Calculated properties

Formula, Symmetry, Theory, Result
Li2BaS2, I4/mmm, HSE06, unit cell volume (10 atoms) 201.1 Å³
V12MnGa3, Pmmm, r2SCAN, unit cell volume (Z = 1) 213.0 Å³
Ga4N3As, Cm, LDA, unit cell volume (16 atoms) 217.9 Å³
SnSi7, R3, r2SCAN, unit cell volume (hexagonal axes) 473.1 Å³; number of formula units Z 3
cubic CsPbF3, Pm-3m, PBE, unit cell volume (Z = 1) 117.4 Å³; volume per atom 23.47 Å³
BaMgBiH, P4/nmm, r²SCAN+D3(BJ), unit cell volume (8 atoms) 208.2 Å³
Cs2InGaSe4, C2, LDA, unit cell volume (16 atoms) 528.3 Å³
RhCuAl2, P2/m, PBEsol, unit cell volume 53.95 Å³; number of formula units Z 1
BaCd2Sb2, P-3m1, PBEsol, unit cell volume 157.0 Å³; number of atoms in the cell 5
NbW3S4Te4, Pm, optB88-vdW, unit cell volume (12 atoms) 277.8 Å³
Al3FeCo2Ni2, I4mm, PBEsol, unit cell volume (16 atoms) 182.8 Å³
Al4PAs3, Cc, PBE, unit cell volume 730.6 Å³; number of formula units Z 4; volume per atom 22.83 Å³
CsHgSb, C2/m, r²SCAN+rVV10, unit cell volume 1076 Å³; number of formula units Z 8
KMgSb, P4/nmm, r²SCAN+rVV10, unit cell volume 188.3 Å³; number of formula units Z 2
SrGaTaO5, C2/c, SevenNet-0 (machine-learned potential), unit cell volume 451.0 Å³; number of atoms in the cell 32
Pr2O2S, P-3m1, MACE-MPA-0 (machine-learned potential), unit cell volume 96.80 Å³; number of atoms in the cell 5
MgSe, Cmc21, r2SCAN, unit cell volume (16 atoms) 387.7 Å³
FeB-type MnB, -, r2SCAN, unit cell volume 66.56 Å³; number of atoms in the cell 8; volume per atom 8.320 Å³
wurtzite InP, -, GFN1-xTB (tight binding), unit cell volume (4 atoms) 106.8 Å³
Ti8Fe6IrPt, I4/mmm, HSE06, unit cell volume (32 atoms) 423.7 Å³
Al2TeO6, Pbcn, r2SCAN, unit cell volume (Z = 4) 341.3 Å³
Ti3Al, P63/mmc, PBEsol, unit cell volume 128.7 Å³; number of atoms in the cell 8; volume per atom 16.09 Å³
Sr2AuAs, Fm-3m, MS0, unit cell volume 444.8 Å³; number of formula units Z 4
BeSiN2, P-42c, r2SCAN, unit cell volume (16 atoms) 132.8 Å³
ordered In0.5Ga0.5N, Cm, SevenNet-l3i5 (machine-learned potential), unit cell volume 221.0 Å³; number of atoms in the cell 16; volume per atom 13.81 Å³
Si(BO3)Cl, R-3, optB86b-vdW, "unit cell volume (hexagonal axes, Z = 6) 604.4 Å³"
Ca2CoOsO6, I4/m, MACE-MPA-0 (machine-learned potential), unit cell volume 238.1 Å³; number of atoms in the cell 20
LiO, C2/m, PET-MAD-S 1.6 (machine-learned potential), unit cell volume 70.19 Å³; number of atoms in the cell 8
CaCu2As2, P4/nmm, LDA, unit cell volume 167.3 Å³; number of formula units Z 2
Cs2CaZn2S4, C2/m, r2SCAN, unit cell volume 480.7 Å³; number of atoms in the cell 18
LiAl2B6, P6/mmm, PET-OMAD-S (machine-learned potential), unit cell volume (9 atoms) 74.62 Å³
ordered In0.5Al0.5Sb, Pmc21, PBEsol, unit cell volume 253.5 Å³; number of atoms in the cell 8